Computed values

orthorhombic HfPd [Cmcm] by PET-MAD-S 1.6 (machine-learned potential) => conventional cell volume 147.7 Å³, number of atoms in the cell 8
tetragonal BaAlGaTe4 [P-42m] by PBEsol+D3(BJ) => conventional cell volume (Z = 2) 444.7 Å³
trigonal Nb3CN2 [P-3m1] by MACE-MPA-0 (machine-learned potential) => volume of the unit cell (12 atoms) 134.1 Å³
PdSe [P63mc] by PET-OMAD-S (machine-learned potential) => unit cell volume 86.05 Å³, number of formula units Z 2
MnNi15Sb4 [P4/mmm] by r²SCAN => unit cell volume (20 atoms) 246.2 Å³
ZnTa2O6 [P42/mnm] by r²SCAN => cell volume (Z = 2) 206.4 Å³
orthorhombic MgAg5Zn6 [Immm] by r²SCAN => volume of the unit cell 377.0 Å³, number of atoms in the cell 24
orthorhombic AgAl16Ti7O40 [Fmm2] by r²SCAN => volume of the unit cell (Z = 4) 2619 Å³
monoclinic C12H8N4S [C2/c] by r2SCAN+rVV10 => volume of the conventional unit cell 990.0 Å³, number of formula units Z 4, volume per atom 9.900 Å³
orthorhombic Zr3TiSe8 [Cmmm] by WC => unit-cell volume 604.6 Å³, number of formula units Z 2
hexagonal TaTi5 [P6/mmm] by EAM (force field) => volume of the conventional unit cell (6 atoms) 108.5 Å³
Mo4V2C3 [P31m] by HISS => cell volume V 103.8 Å³, number of atoms in the cell 9